First-principles data

Interstitial O in Sr2Sc2(B2O5)(BO3)2 (P-1) was studied in r2SCAN with HSE06 band edges (remark: further charges may be stable), where its PL FWHM (300 K, electron capture, initial charge -1) equals 0.95 eV. N on Zn's site in ZnCN2 (I-42d) was studied in r2SCAN with HSE06 band edges, where its PL FWHM (300 K, electron capture, initial charge 0) equals 0.50 eV. Fluorine replacing sulfur (F(S)) in monoclinic GePdS2Se (C2/m) (Wyckoff site 4i, x = 0.13, y = 0, z = 0.96) was studied in r2SCAN+rVV10 with HSE06 band edges, where its spectral width of the emission at T = 300 K (h⁺ capture, initial q = 0) equals 0.42 eV. Within r2SCAN with HSE06 band edges, antimony replacing tellurium (Sb(Te)) in trigonal BaO6PdTe (P312) is found to have a PL FWHM (300 K, electron capture, initial charge 0) of 0.35 eV. Within r2SCAN+rVV10 with HSE06 band edges, manganese replacing silicon (Mn(Si)) in monoclinic Se2Si (P21/c) (reduced coordinates (0.34, 0.15, 0.72), position 4e) is found to have a PL FWHM (300 K, electron capture, initial charge 0) of 0.33 eV. Chlorine replacing sulfur (Cl(S)) in rhombohedral PtS2 (R-3m) was studied in r2SCAN+rVV10 with HSE06 band edges, where its spectral width of the emission at T = 300 K (h⁺ capture, initial q = 0) equals 0.38 eV. Within r2SCAN+rVV10 with HSE06 band edges, beryllium replacing boron (Be(B)) in monoclinic BF13Sn5 (P21/c) is found to have a PL FWHM (300 K, electron capture, initial charge 0) of 0.79 eV. Cl on O's site in 2H-BaNiO3 (P63/mmc) was studied in r2SCAN with HSE06 band edges (remark: further charges may be stable), where its spectral width of the emission at T = 300 K (h⁺ capture, initial q = 0) equals 0.49 eV. An oxygen vacancy (V(O)) in trirutile O6Ta2Zn (crystallographic site 4f, (x, y, z) = (0.31, 0.31, 0)) was studied in r2SCAN with HSE06 band edges (remark: further charges may be stable), where its spectral width of the emission at T = 300 K (h⁺ capture, initial q = 0) equals 0.72 eV. Mo on Ta's site in BaTaF7 (Pa-3) was studied in r2SCAN with HSE06 band edges (remark: Its formation energy is below zero at every Fermi level, so either the crystal takes up this defect in bulk, or a competing phase that would limit it isn't listed), where its spectral width of the emission at T = 300 K (h⁺ capture, initial q = 0) equals 0.73 eV. Within r2SCAN with HSE06 band edges, a bismuth-on-molybdenum antisite defect (Bi(Mo)) in α-Bi2Mo3O12 (reduced coordinates (0.04, 0.61, 0.42), position 4e) is found to have a PL FWHM (300 K, electron capture, initial charge 0) of 0.60 eV. An oxygen vacancy (V(O)) in orthorhombic La2O5Ti (Pnma) (4c site (0.26, 0.25, 0.38)) was studied in r2SCAN with HSE06 band edges (remark: further charges may be stable), where its spectral width of the emission at T = 300 K (h⁺ capture, initial q = +1) equals 0.69 eV. Within DD-RSH-CAM, hafnium replacing yttrium (Hf(Y)) in YAG (Al5O12Y3) (remark: further charges may be stable) is found to have a spectral width of the emission at T = 300 K (h⁺ capture, initial q = 0) of 0.71 eV. Within r2SCAN with HSE06 band edges, an iron-on-dysprosium substitution in Dy$_{3}$AgGeS$_{7}$ (P6$_{3}$) is found to have a PL FWHM (300 K, electron capture, initial charge 0) of 0.34 eV. Ni on Zn's site in ZnBeSi2N4 (I-4) was studied in r2SCAN with HSE06 band edges, where its PL FWHM (300 K, electron capture, initial charge +1) equals 0.52 eV. Within r2SCAN with HSE06 band edges, an oxygen vacancy (V(O)) in double perovskite Ba2MoO6Zn (remark: further charges may be stable) is found to have a spectral width of the emission at T = 300 K (h⁺ capture, initial q = +1) of 0.61 eV. A magnesium vacancy (V(Mg)) in clinoenstatite-type GeMgO3 (reduced coordinates (0, 0.73, 0.25), position 4e) was studied in r2SCAN with HSE06 band edges (remark: further charges may be stable), where its PL FWHM (300 K, electron capture, initial charge -1) equals 0.70 eV. Within r2SCAN+rVV10 with HSE06 band edges, a gallium interstitial (Ga(i)) in tetragonal CaGa2Se4 (I422) is found to have a PL FWHM (300 K, electron capture, initial charge +2) of 0.40 eV. Within r2SCAN with HSE06 band edges, promethium replacing zirconium (Pm(Zr)) in monoclinic FO4PZr (C2/c) (remark: further charges may be stable) is found to have a PL FWHM (300 K, electron capture, initial charge 0) of 0.85 eV. Within r2SCAN with HSE06 band edges, Al on Ge's site in Mg2GeO4 (Imma) (remark: further charges may be stable) is found to have a PL FWHM (300 K, electron capture, initial charge 0) of 0.74 eV. Within r2SCAN with HSE06 band edges, nitrogen replacing oxygen (N(O)) in CaO is found to have a PL FWHM (300 K, electron capture, initial charge 0) of 0.57 eV. Aluminum replacing titanium (Al(Ti)) in monoclinic Ba2S4Ti (P21/m) was studied in r2SCAN+rVV10 with HSE06 band edges, where its PL FWHM (300 K, electron capture, initial charge 0) equals 0.48 eV. A potassium vacancy (V(K)) in hexagonal H6HfK2 (P-62m) was studied in r2SCAN with HSE06 band edges (remark: further charges may be stable), where its PL FWHM (300 K, electron capture, initial charge 0) equals 1.01 eV. A magnesium vacancy (V(Mg)) in triclinic CaMgO7P2 (P-1) was studied in r2SCAN with HSE06 band edges, where its PL FWHM (300 K, electron capture, initial charge -1) equals 0.89 eV. O vacancy in InAlO3 (P63/mmc) (site 4f at 1/3 2/3 0.09) was studied in r2SCAN with HSE06 band edges (remark: further charges may be stable), where its spectral width of the emission at T = 300 K (h⁺ capture, initial q = +1) equals 0.61 eV. Within r2SCAN with HSE06 band edges, nitrogen replacing oxygen (N(O)) in trigonal Mg4O9Sb2 (P-3c1) (crystallographic site 6f, (x, y, z) = (0.29, 0, 0.25)) is found to have a spectral width of the emission at T = 300 K (h⁺ capture, initial q = -1) of 0.65 eV. Nitrogen replacing sulfur (N(S)) in orthorhombic BiInS3 (Pnma) (4c site (0.31, 0.25, 0.71)) was studied in r2SCAN+rVV10 with HSE06 band edges, where its PL FWHM (300 K, electron capture, initial charge 0) equals 0.43 eV. Vanadium replacing tungsten in tetragonal Ba2CaO6W (I4/m) was studied in r2SCAN with HSE06 band edges (remark: further charges may be stable), where its PL FWHM (300 K, electron capture, initial charge 0) equals 0.74 eV. S on P's site in alpha-ZnP2 (P43212) (site 8b at 0.01 0.02 0.37) was studied in r2SCAN with HSE06 band edges, where its spectral width of the emission at T = 300 K (h⁺ capture, initial q = 0) equals 0.42 eV.